First-principles data

compound  symmetry  case  functional  remark  result
monoclinic MgSnAsP  No. 9  -  r²SCAN+rVV10  -  zz component of the As electric-field-gradient tensor in its principal axis system -21.5 ×10²¹ V/m²; arsenic electric field gradient (EFG) asymmetry parameter 0.65; abs(C_Q) for As 162 MHz; maximum arsenic nuclear quadrupole resonance (NQR) frequency 86.4 MHz; zz component of the P electric-field-gradient tensor in its principal axis system -8.38 ×10²¹ V/m²; phosphorus electric field gradient (EFG) asymmetry parameter 0.78
cubic perovskite RbCdCl3  -  -  MACE-MPA-0 (machine-learned potential)  -  bulk elastic modulus 25 GPa
CoGa2TeO8  Cmmm  -  r²SCAN+U  -  zz component of the Co electric-field-gradient tensor in its principal axis system -8.85 ×10²¹ V/m²; cobalt electric field gradient (EFG) asymmetry parameter 0.91; abs(C_Q) for Co 89.8 MHz; maximum cobalt nuclear quadrupole resonance (NQR) frequency 17.5 MHz; zz component of the Ga electric-field-gradient tensor in its principal axis system 6.44 ×10²¹ V/m²; gallium electric field gradient (EFG) asymmetry parameter 0.25
amorphous SiO2  -  Mg on the Si site, averaged over sites  HSE06  this method failed its lab check; a learned potential made the glass; HSE06 spreads holes too much in silica  transition level ε(1−/0) measured from the VBM 3.01 eV; transition level ε(1−/0) measured down from the CBM 4.48 eV; transition level ε(2−/1−) measured from the VBM 3.80 eV; transition level ε(2−/1−) measured down from the CBM 3.69 eV
Ca2LaRh  Cmcm  -  r²SCAN  -  σ_abs/V for a small spherical nanoparticle in water at λ = 400–700 nm 25 μm²/μm³; σ_abs/V for a small spherical nanoparticle in water at λ = 700–1350 nm 6.9 μm²/μm³
rhombohedral BaEuPBr  No. 160  -  r²SCAN+rVV10  -  λ_dip (reflectance) 400 nm; R_min at the reflectivity dip 20 %
HfZrO4  Pc  interstitial O, an ordered alloy  HSE06  -  transition level ε(2−/0) measured from the VBM 2.31 eV; transition level ε(2−/0) measured down from the CBM 3.27 eV
tetragonal Ca2CdN2  No. 139  -  r²SCAN  -  atomic volume 17 Å^3/atom
MnNbF6  P-1  -  r²SCAN+U  -  ΔH_f -3.2 eV per atom
trigonal CaMg(SO4)2  No. 164  -  r²SCAN  -  effective mass of electrons 0.76 m_0
orthorhombic WNiSi  No. 62  -  r²SCAN  -  imaginary part of the dielectric constant due to interband transitions at 0.5 eV 66; imaginary part of the dielectric constant due to interband transitions at 0.75 eV 47; imaginary part of the dielectric constant due to interband transitions at 1 eV 39; imaginary part of the dielectric constant due to interband transitions at 1.25 eV 27; imaginary part of the dielectric constant due to interband transitions at 1.5 eV 21; imaginary part of the dielectric constant due to interband transitions at 2 eV 19
orthorhombic TaNi3(100) contact on monoclinic ZnV2O6(001)  -  -  r²SCAN+rVV10 with HSE06 band edges  this method failed a lab check: a barrier's change between two metals on one substrate  electron Schottky barrier 0.55 eV; hole Schottky barrier 3.03 eV